We ran r2SCAN meta-GGA on Cu5Sn4 with Pt on 5 of 15 Cu sites and Pb on 5 of 12 Sn sites (remark: it fails the test of stability) and found that its relative volume of formation is -6.26 %, its heat of formation is -0.183 eV/atom and its ΔE vs. competing phases is 0.084 eV/atom.
When the NiBi intermetallic is calculated with r2SCAN meta-GGA, the relative volume of formation is -18.8 %, the heat of formation is 4.54 kJ/mol, the ΔE vs. competing phases is 4.6 kJ/mol, the Young's modulus (Y) is 111 GPa, the bulk modulus is 102 GPa and the modulus of rigidity is 42 GPa.
When Cu₅Sn₄ with lead occupying 5 out of 12 tin sites is calculated with r2SCAN meta-GGA, the relative volume of formation is -5.27 %, the heat of formation is 0.0371 eV/atom and the ΔE vs. competing phases is 0.064 eV/atom.
We ran r2SCAN meta-GGA on the Ni₃Sn intermetallic and found that its relative volume of formation is -15.1 %, its heat of formation is -62.0 kJ/mol and its ΔE vs. competing phases is 2.20 kJ/mol.
We ran r2SCAN meta-GGA on PdSn2 with Al on 2 of 16 Sn sites and found that its relative volume of formation is -5.98 %, its heat of formation is -0.4397 eV/atom and its ΔE vs. competing phases is 0.0306 eV/atom.
When Ag₉In₄ with 7 of 36 Ag atoms replaced by Pt and 6 of 16 In atoms by Sn is calculated with r2SCAN meta-GGA (remark: it fails the test of stability), the relative volume of formation is -6.41 %, the heat of formation is -0.152 eV/atom and the ΔE vs. competing phases is 0.085 eV/atom.
We ran r2SCAN meta-GGA on CuSn with gold occupying 5 out of 10 copper sites and found that its relative volume of formation is -1.78 %, its heat of formation is -0.142 eV/atom and its ΔE vs. competing phases is -0.013 eV/atom.
We ran r2SCAN meta-GGA on Fe3Sn2 with Ni on 2 of 12 Fe sites and Al on 2 of 8 Sn sites (remark: it fails the test of stability) and found that its relative volume of formation is -6.19 %, its heat of formation is -0.0556 eV/atom and its ΔE vs. competing phases is 0.0797 eV/atom.
When the Au₂Ga intermetallic is calculated with r2SCAN meta-GGA, the relative volume of formation is -4.95 %, the heat of formation is -39.6 kJ/mol, the ΔE vs. competing phases is 2.64 kJ/mol, the Young's modulus (Y) is 87.0 GPa, the bulk modulus is 122 GPa and the modulus of rigidity is 32 GPa.
When Cu11Sb3 with Ag on 11 of 22 Cu sites and Zn on 3 of 6 Sb sites is calculated with r2SCAN meta-GGA (remark: it fails the test of stability), the relative volume of formation is -4.68 %, the heat of formation is 0.0513 eV/atom and the ΔE vs. competing phases is 0.075 eV/atom.
When the AuSb₂ intermetallic is calculated with r2SCAN meta-GGA, the relative volume of formation is -5.36 %, the heat of formation is -17.31 kJ/mol, the ΔE vs. competing phases is -17.4 kJ/mol, the Young's modulus (Y) is 79.9 GPa, the bulk modulus is 81 GPa and the modulus of rigidity is 30 GPa.
We ran r2SCAN meta-GGA on Au₅Sn with 4 of 20 Au atoms replaced by Fe and 2 of 4 Sn atoms by Zn (remark: it fails the test of stability) and found that its relative volume of formation is -1.00 %, its heat of formation is 0.0176 eV/atom and its ΔE vs. competing phases is 0.099 eV/atom.